First-principles data

* Hf₂Ta₅Ga in P4/mmm, no. 123: DFT (r2SCAN) net magnetization 0.00 μB per atom
* Rb2ThBr6 in I4/m: r2SCAN+rVV10 net magnetization 0.00 μB per atom